First-principles data

r2SCAN run on BaSrMg12Zn8 (space group P-6m2) finished: unit cell volume (22 atoms) = 472.5 Å³
LDA run on Ag2In2SSe3 (space group C2) finished: unit cell volume = 408.7 Å³, number of atoms in the cell = 16